Calculated properties

Task: estimate the r2SCAN result for Li2ZnGeS4 (space group Aem2) (remark: doubtful: it includes the strain energy of another functional's geometry).
Answer: energy per atom referenced to the I-4 atomic arrangement 9.810 meV per atom